Q: What does r²SCAN with spin–orbit coupling give for electrons in Ta3S2 [Aem2] (remark: The undoped crystal's own electrons and holes change the coefficient by 10 μV/K or more up to 10²⁰ per cm³ at 300 K, up to 10²⁰ at 600 K and up to 10²¹ at 900 K, and the second set's often at heavier doping and lower temperature too. Those values, of which some even have their sign reversed, hang on the overlap, and on giving electrons and holes the same relaxation time. r2SCAN can close a real gap. HSE06 gives these bands no gap)?
A: The highest power factor over relaxation time (300 K) is 3.1 ×10¹⁰ W/(m K² s), the highest power factor over relaxation time (600 K) is 4.3 ×10¹⁰ W/(m K² s) and the highest power factor over relaxation time (900 K) is 5.6 ×10¹⁰ W/(m K² s).

Task: estimate the r²SCAN+rVV10 result for K4CdAs2 [R-3m].
Answer: bulk over shear modulus 2.14, longitudinal sound speed 3.24 km/s, transverse sound speed 1.74 km/s, mean sound speed 1.94 km/s, Debye temperature 172 K and minimum lattice thermal conductivity 0.33 W/(m K)